First-principles data

| formula | symmetry | method | calculated VBM–CBM gap [eV] |
|---|---|---|---|
| Cs₂MnTe₂ | Ibam, no. 72 | HSE06 | 3.2 |
| CsCuBe₂F₈ | R3̄, no. 148 | HSE06 | 3.2 |